First-principles data

| Compound | Space group | Functional | Cell volume (16 atoms) [Å³] |
|---|---|---|---|
| orthorhombic In2Al2AsSb3 | Amm2 | PBEsol | 481.4 |